Crystal & Symmetry & Theory & Result \\
\hline
Pd2GaSn3 & R-3m & r²SCAN & unit-cell volume (hexagonal axes, Z = 6) 765.7 Å³ \\
monoclinic C12H11N5O & P21, no. 4 & r2SCAN+rVV10 & unit-cell volume (Z = 2) 551.6 Å³; volume per atom 9.510 Å³ \\
monoclinic CaTb2Te4 & P2/m, no. 10 & r2SCAN+rVV10 & unit-cell volume (Z = 1) 239.8 Å³ \\
defect chalcopyrite CdIn2Te4 & - & GGA-PBEsol & unit-cell volume 478.3 Å³; number of atoms in the cell 14; volume per atom 34.16 Å³ \\
tetragonal ordered CdSnS0.5Te1.5 & P4mm, no. 99 & r²SCAN & unit-cell volume 234.7 Å³; number of atoms in the cell 8; volume per atom 29.34 Å³ \\
rhombohedral Zr5Al2C2N & R-3m, no. 166 & r²SCAN & unit-cell volume (hexagonal axes) 485.7 Å³; number of atoms in the cell 30; volume per atom 16.19 Å³ \\
monoclinic Fe2Ni3 & C2/m, no. 12 & r²SCAN & unit-cell volume 110.8 Å³; number of atoms in the cell 10 \\
Pd4AuGaP & P4/mmm & r2SCAN+D3(BJ) & unit-cell volume (7 atoms) 104.8 Å³; volume per atom 14.98 Å³ \\
monoclinic Pb4SnSe2Te3 & Cm, no. 8 & PET-OMAD-S (machine-learned potential) & unit-cell volume 618.3 Å³; number of atoms in the cell 20 \\
monoclinic Be2Si2BiAs3 & C2, no. 5 & GGA-PBEsol & unit-cell volume 329.1 Å³; number of formula units Z 2 \\
Sr2AgAu5Ga8 & I4mm & GGA-PBEsol & unit-cell volume (Z = 2) 650.8 Å³; volume per atom 20.34 Å³ \\
orthorhombic C6H2CaO4S & Pbcm, no. 57 & r2SCAN+rVV10 & unit-cell volume (56 atoms) 656.9 Å³ \\
SbSeI & Pnma & optB88-vdW & unit-cell volume 393.1 Å³; number of atoms in the cell 12 \\
CoNiBe2 & Fm-3m & r²SCAN & unit-cell volume (16 atoms) 136.5 Å³ \\
orthorhombic TiF2 & Amm2, no. 38 & r2SCAN+U & unit-cell volume 209.3 Å³; number of formula units Z 6 \\
orthorhombic Os2IrB6 & Cmcm, no. 63 & r²SCAN & unit-cell volume (36 atoms) 329.4 Å³ \\
scheelite-type CaSeO4 & - & r²SCAN & unit-cell volume (Z = 4) 297.1 Å³ \\
monoclinic MgCd5Se3Te3 & Pm, no. 6 & HSE & unit-cell volume 379.8 Å³; number of formula units Z 1 \\
monoclinic ordered Si1.5Ge0.5C & C2, no. 5 & SevenNet-0 (machine-learned potential) & unit-cell volume 320.2 Å³; number of atoms in the cell 24; volume per atom 13.34 Å³ \\
Na3NiSn3O8 & R-3m & r2SCAN+U & unit-cell volume (hexagonal axes) 578.2 Å³; number of formula units Z 3; volume per atom 12.85 Å³ \\
CaCdSi & P63/mmc & optB86b-vdW & unit-cell volume 137.1 Å³; number of atoms in the cell 6 \\
MgIrSn2 & Cmcm & r²SCAN & unit-cell volume 326.4 Å³; number of atoms in the cell 16 \\
hexagonal CaZrNi10 & P6/mmm, no. 191 & GGA-PBE & unit-cell volume (Z = 1) 159.3 Å³; volume per atom 13.28 Å³ \\
tetragonal Co3Pt & I4/mmm, no. 139 & DFT-LDA & unit-cell volume (8 atoms) 90.82 Å³ \\